Simulation summary

## cubic Ir₂Zn₁₁ (I-43m, No. 217)
DFT-r2SCAN results
energy above the convex hull: 0.0 meV per atom
cohesive energy Ec: 2.57 eV/atom
density of states at the Fermi energy: 0.29 per eV per atom
bare electronic specific heat coefficient γ: 8.8 mJ/(mol K²)
crystal density: 9.99 g cm⁻³
formation enthalpy with spin-orbit coupling: -0.220 eV/atom